Simulation summary

PET-OMat-S (machine-learned potential) run on NbGa (I41/amd) finished: unit cell volume (Z = 8) = 269.8 Å³
r²SCAN run on Pd2Cu (I4/mmm) finished: unit cell volume = 82.92 Å³, number of formula units Z = 2, volume per atom = 13.82 Å³
HSE06 run on CsAuO (I4/mmm) finished: unit cell volume = 662.8 Å³, number of atoms in the cell = 24
HSE06 run on CaIn2S4 (R-3m) finished: unit cell volume (hexagonal axes) = 565.1 Å³, number of atoms in the cell = 21